Simulation summary

When NiLaAs (I4₁md, no. 109) is calculated with r²SCAN, the lowest optical phonon frequency at Γ (imaginary shown as negative) is 75.00 cm-1.
We ran r²SCAN+rVV10 on Ag(100) on a Ni₅Ge₃(100) substrate and found that its work of separation is 2.42 J/m^2, its shortest film–substrate distance is 2.44 Å and its work function of the film minus that of the substrate is -0.502 eV.
When rhombohedral LaOF (for T = 300 K) is calculated with r²SCAN, the κL is 7.1 W/m-K, the phonon thermal conductivity of the isotopically pure crystal is 7.1 W/m-K, the κL at 100 nm grain size is 4.9 W/m-K, the lattice contribution to the thermal diffusivity is 3.1 mm²/s, the CV/V is 2.26 MJ/(m³ K) and the heat-capacity-weighted anharmonic linewidth (% of frequency) is 2.2.
When Mn₂ZrF₈·6H₂O (C2/c, no. 15) is calculated with r²SCAN+U+rVV10 and HSE06, the ε(0) is 6.4.
We ran r²SCAN on GaTi₆As₂ (P6̄2m, no. 189) and found that its DOS at the Fermi level is 0.35 per eV per atom.
We ran r²SCAN on PbCaNa₂F₆ (R3, no. 146) and found that its formation energy per atom is -3.17 eV atom⁻¹.
We ran r²SCAN+rVV10 on Sb₃As (Pmm2, no. 25) and found that its reflectance at 450 nm is 75 %, its reflectance at 550 nm is 74 %, its reflectance at 633 nm is 71 % and its reflectance at 650 nm is 71 %.
We ran r²SCAN+U on CrBa₂O₄ (Pnma, no. 62) and found that its pressure coefficient of the band gap dE_g/dP is -19.5 meV/GPa, its computed band-gap deformation potential dE_g/d ln V is 1.29 eV, its computed aV (lowest direct gap) is 1.16 eV, its normalized volume derivative of the magnetic moment, (V/M)(dM/dV) is 0.08 and its bulk modulus B is 66.2 GPa.
We ran r²SCAN+rVV10 on MgSr₂SbAs (Cmc2₁, no. 36) (for T = 600 K) and found that its lattice thermal conductivity (κl) along [100] is 1.8 W/m-K, its lattice thermal conductivity along the b axis is 1.0 W/m-K and its lattice thermal conductivity along [001] is 1.3 W/m-K.
We ran r²SCAN on In₄YCaO₈ (R3m, no. 160) and found that its main component Vzz of the EFG tensor at Ca is -0.09 ×10²¹ V/m², its (Vxx − Vyy)/Vzz at the Ca site is 0.00, its Ca NQCC (absolute value) is 0.087 MHz, its highest pure quadrupole resonance frequency of calcium is 0.019 MHz, its main component Vzz of the EFG tensor at Y is -7.55 ×10²¹ V/m² and its (Vxx − Vyy)/Vzz at the Y site is 0.00.
When Mn2Co3Si (P63/mmc) is calculated with SCAN, the net spin moment is 2.02 μB per atom.
As measured, AlNdO3 (R-3c) has a static permittivity of 22.5. We ran HSE06+D3 on AlNdO₃ (R3̄c, no. 167) and found that its ε(0) is 21.2.
When In₅Zr₂Mg (Pbam, no. 55) is calculated with r²SCAN, the Zr 4d projected DOS at the Fermi level (states/eV per Zr atom) is 0.61, the In 5s projected DOS at the Fermi level (states/eV per In atom) is 0.081 and the In 5p projected DOS at the Fermi level (states/eV per In atom) is 0.17.
When YMgCu10 (Pmmm) is calculated with r²SCAN, the formation energy per atom is -0.10 eV atom⁻¹.
We ran DD-RSH-CAM on H in an interstitial position in ordered Mg₀.₂₅Hg₀.₇₅Te (P4̄3m, no. 215) and found that its (+1/0) CTL above the VBM is 1.01 eV and its (+1/0) CTL below the CBM is 0.00 eV.
We ran r²SCAN+rVV10 on NiCaBa (P2₁/m, no. 11) and found that its wavelength of the dip in R(λ) is 540 nm and its reflectance at the dip is 47 %.
When RhSrKO₃ (C2/m, no. 12) is calculated with r²SCAN, the magnetic transition temperature from mean-field theory (MFT) is 372 K and the asymptotic Curie temperature is 265 K.
When Tl3Nd2NpS6 (C2/m) is calculated with r²SCAN+rVV10 shifted to the HSE06 gap, the n(589 nm, E ⊥ ab) is 2.70, the n (E ∥ a, λ = 589 nm) is 2.93 and the refractive index along the b axis at 589 nm is 2.94.
We ran r²SCAN on Ni₁₄MoV (P4/mmm, no. 123) and found that its average volume per atom is 10.9 Å³ per atom.
When MgBi₂O₅ (Cmcm, no. 63) is calculated with r²SCAN (remark: has imaginary modes; may be too low, without LO-TO splitting), the maximum phonon frequency is 582 cm-1.
We ran r²SCAN+rVV10 on Tl₃O₂H (C2/m, no. 12) and found that its mean net atomic charge of Tl from Bader analysis is 0.62 e, its mean net atomic charge of O from Bader analysis is -1.18 e and its mean net atomic charge of H from Bader analysis is 0.52 e.
We ran LDA on AlPt (C2/m, no. 12) and found that its DOS within ~0.2 eV of EF is 0.192 states/eV per atom, its average vF is 7.629 10⁵ m/s, its intraband plasma frequency ωp (isotropic average) is 4.905 eV and its mean ρ0 × λ over crystal directions is 18.31 10⁻¹⁶ Ω m².
We ran rMS-RPBEl on PdCo₂Fe₃ (P4/mmm, no. 123) and found that its net spin moment is 2.09 μB per atom.
When B35 FeGe is calculated with revTPSS, the formation energy per atom is -0.18 eV atom⁻¹.
When Pd3SbAs (C2/m) is calculated with r²SCAN, the Drude plasma energy ħΩ_p is 3.69 eV, the rms Fermi velocity ⟨v_F²⟩^(1/2) is 5.40 ×10⁵ m/s, the ρ·λ is 21.1 ×10⁻¹⁶ Ω m², the lowest plasma frequency ωp is 3.07 eV, the ħω_p (max) is 4.13 eV and the ρλ product along the best axis is 17.3 ×10⁻¹⁶ Ω m².
When the N-Zn pair (N_O–Zn_Sn) in rutile SnO₂ (P4₂/mnm, no. 136) is calculated with HSE06 (remark: N_O–Zn_Sn(+5) may not be converged; shallow levels aren't counted), the highest stable q is 5 e.
When MoVF₆ (R3̄, no. 148) (for T = 300 K) is calculated with r²SCAN+U, the 50% thermal conductivity accumulation frequency at 100 nm grain size is 80 cm-1 and the 90% thermal conductivity accumulation frequency at 100 nm grain size is 224 cm-1.
We ran GGA-PBEsol on PdBaTe (F4̄3m, no. 216) (remark: doubtful: the cell is unstable against strain in DFT) and found that its C11 is 105.1 GPa, its C12 is 30.50 GPa and its C44 is -21.92 GPa.
When GaLaF₆ (R3̄, no. 148) is calculated with GGA-PBEsol, the lowest optical phonon frequency at Γ (imaginary shown as negative) is 46.24 cm-1, the relative permittivity εr (electronic contribution, averaged over directions) is 2.133, the isotropically averaged refractive index n(λ → ∞) is 1.461 and the ne − no is 0.003.
We ran GGA-PBEsol on Sn2Pb3Se2Te3 (R3m) (-0.8% uniaxial strain along [1-100]) and found that its lowest optical phonon frequency at Γ (imaginary shown as negative) is 34.13 cm-1.
We ran r²SCAN on PtRhYLa (Amm2, no. 38) and found that its ε″ (interband, 0.5 eV) is 25, its ε″ (interband, 0.75 eV) is 25, its ε″ (interband, 1 eV) is 34, its ε″ (interband, 1.25 eV) is 28, its ε″ (interband, 1.5 eV) is 23 and its ε″ (interband, 2 eV) is 20.
We ran r²SCAN on Sn₂Pd₅La₂ (P4/mmm, no. 123) and found that its ε″ (interband, 3 eV) is 11 and its ε″ (interband, 5 eV) is 6.9.